Sc6Fe16Ga7 (Fm-3m) was studied in a learned potential, quasi-harmonic to first order, on a structure that the potential relaxed and DFT didn't, where its thermal expansion along c at 300 K by a learned potential equals 10.7 10⁻⁶/K.